First-principles data

[PET-MAD-S 1.6+D3(BJ) (machine-learned potential)] GaBN2 (space group P-4m2, #115), ε_[110] = +1%, uniaxial: volume = 8.3 Å³ per atom